Formula & Symmetry & Theory & Remark & Result \\
\hline
Rb2K2HgP2 & R-3m & r²SCAN & without LO-TO splitting & highest-frequency Γ mode without LO–TO splitting 328 cm^-1 \\
Cs₂AcPu₂O₇ & I4/mmm & r²SCAN+U & - & net magnetic moment μ 0.58 μB/atom \\